DFT results

[r2SCAN+rVV10] Sr(111) on ReB2(11−20) (rhenium diboride structure): work of separation W_sep = 2.67 J/m^2, min(W_sep, 2γ_metal) = 0.86 J/m^2, θ_c = 0 °, equilibrium interface separation d_eq = 2.24 Å
[r2SCAN+rVV10] Bi2Te3(0001) on PbS(111): work of separation W_sep = 0.31 J/m^2, minimum interfacial distance = 3.52 Å
[r2SCAN+rVV10] Cu2CdGeSe4(001) on Li3TaO4(001): work of separation W_sep = 0.59 J/m^2, minimum interfacial distance = 1.96 Å, dipole-induced potential shift at the interface = 0.20 eV
[r2SCAN+rVV10] CaWO4(001) on CaTe(100): work of separation W_sep = 0.450 J/m^2, minimum interfacial distance = 2.38 Å, dipole-induced potential shift at the interface = -0.202 eV
[r2SCAN+rVV10] CaAgP(10-10) on InP(111)A, fit 2: work of separation W_sep = 1.42 J/m^2, minimum interfacial distance = 2.49 Å, dipole-induced potential shift at the interface = -0.0819 eV
[r2SCAN+rVV10] Mg2Sn(111) on RbHoS2(0001): work of separation W_sep = 0.18 J/m^2, minimum interfacial distance = 3.73 Å, dipole-induced potential shift at the interface = 0.99 eV
[r2SCAN+rVV10] BaS3(001) on HgCdTe2(100) [zincblende (110)]: work of separation W_sep = 0.368 J/m^2, minimum interfacial distance = 2.66 Å, dipole-induced potential shift at the interface = -0.0861 eV
[r2SCAN+rVV10] TiN(100) on RuSe2(100) (remark: this method failed a lab check: work of separation): work of separation W_sep = 1.21 J/m^2
[r2SCAN+rVV10] PrPt2(100) on Cu(100): work of separation W_sep = 2.96 J/m^2, minimum interfacial distance = 2.51 Å, work function difference (PrPt2 minus Cu) = -0.374 eV
[r2SCAN+rVV10] NaMgAs(101) on SnS(100): work of separation W_sep = 0.639 J/m^2, minimum interfacial distance = 2.59 Å, dipole-induced potential shift at the interface = -0.990 eV
[r2SCAN+rVV10] Fm-3m PbS(100) on Pnma SrZrO3(010): work of separation W_sep = 1.33 J/m^2, minimum interfacial distance = 2.65 Å, dipole-induced potential shift at the interface = 0.454 eV
[r2SCAN+rVV10] RbLaO2(10-14) on ZnSe(110): work of separation W_sep = 0.512 J/m^2, minimum interfacial distance = 1.88 Å, dipole-induced potential shift at the interface = -1.73 eV